Computed values

Within r2SCAN, CdCN2 (space group R-3m, no. 166) is found to have a cell volume V (hexagonal axes, 12 atoms) of 158.5 Å³ and a volume per atom of 13.21 Å³. Cs4Zn2SnGeTe8 (space group P-1, no. 2) was studied in r2SCAN+rVV10, where its unit-cell volume equals 1276 Å³ and its number of formula units Z equals 2. Within r2SCAN, La3Au5Si2 (space group P-6m2, no. 187) is found to have a cell volume V of 1159 Å³, a number of atoms in the cell of 50 and a volume per atom of 23.18 Å³. Na3AmI6 (space group C2, no. 5) was studied in r2SCAN+rVV10, where its volume of the conventional unit cell equals 761.4 Å³ and its number of atoms in the cell equals 20. CaFeNiSi2 (space group I-4m2, no. 119) was studied in PET-OMat-S (machine-learned potential), where its cell volume equals 151.9 Å³ and its number of formula units Z equals 2. PtS (space group R3m, no. 160) was studied in HISS, where its unit cell volume (hexagonal axes) equals 297.6 Å³ and its number of atoms in the cell equals 18. SmNi2P2 (space group I4/mmm, no. 139) was studied in r2SCAN, where its unit cell volume equals 143.7 Å³ and its number of atoms in the cell equals 10. Within HSE06, YPdP (space group F-43m, no. 216) is found to have a conventional cell volume of 240.5 Å³ and a number of formula units Z of 4. NaMnTiTe4 (space group Pm) was studied in r2SCAN, where its cell volume V (Z = 1) equals 212.0 Å³ and its volume per atom equals 30.29 Å³. Within r2SCAN, Sc2Pd3Au4 (space group C2/m, no. 12) is found to have a volume of the conventional unit cell of 303.7 Å³ and a number of formula units Z of 2. Cs2CuF6 (space group I4/mmm, no. 139) was studied in r2SCAN+rVV10, where its unit cell volume equals 341.3 Å³, its number of atoms in the cell equals 18 and its volume per atom equals 18.96 Å³. Within PET-OMat-S (machine-learned potential), CdAs2 (space group Pna21) is found to have a unit cell volume of 344.0 Å³ and a number of formula units Z of 4.